Calculated properties

[r²SCAN] Cr2RhV3 (#123): Curie point T_c = 1260 K, MFA critical temperature T_c = 1930 K, T_CW = -3630 K, magnon bandwidth = 788 meV
[r²SCAN] CrO4Pd (#109): Curie point T_c = 239 K, MFA critical temperature T_c = 408 K, T_CW = 408 K, magnon bandwidth = 212 meV
[r²SCAN] O8RbS2Sn (#147): Curie point T_c = 4.7 K, MFA critical temperature T_c = 9.7 K, T_CW = 9.7 K, magnon bandwidth = 7.5 meV
[r²SCAN] IrNa5O6 (#12): Curie point T_c = 118 K, MFA critical temperature T_c = 169 K, T_CW = 169 K, magnon bandwidth = 80 meV
[r2SCAN+U] B2CrO6Zn (#148): Curie point T_c = 83 K, MFA critical temperature T_c = 104 K, T_CW = 104 K, magnon bandwidth = 36 meV, spin-wave stiffness coefficient = 117 meV Å², A_ex = 1.1 pJ/m
[r2SCAN+U] MnO6SbSr2 (#87): Curie point T_c = 53 K, MFA critical temperature T_c = 66 K, T_CW = 66 K, magnon bandwidth = 11 meV, spin-wave stiffness coefficient = 45 meV Å², A_ex = 0.57 pJ/m
[r²SCAN] AgNiSe2 (#166): Curie point T_c = 184 K
[r2SCAN+U] Cr2GdK2O8Rb (#5) (remark: Some of its fitted couplings may be false, so none of these values can be relied on): Curie point T_c = 16 K, MFA critical temperature T_c = 27 K, T_CW = 5.3 K, magnon bandwidth = 30 meV, spin-wave stiffness coefficient = 8.7 meV Å², A_ex = 0.14 pJ/m
[r²SCAN] FeO9Sn2Sr3 (#164): Curie point T_c = 281 K, MFA critical temperature T_c = 461 K, T_CW = 461 K, magnon bandwidth = 92 meV
[r²SCAN] CrIr8 (#139): Curie point T_c = 280 K, MFA critical temperature T_c = 336 K, T_CW = 336 K, magnon bandwidth = 128 meV